With DFT-r2SCAN, we obtain for AlCa$_2$Ni$_4$Si$_3$ [P$\bar{4}$m2, tetragonal] an interband part of Im ε(ω) at a photon energy of 3 eV of 7.6 and an interband part of Im ε(ω) at a photon energy of 5 eV of 6.4.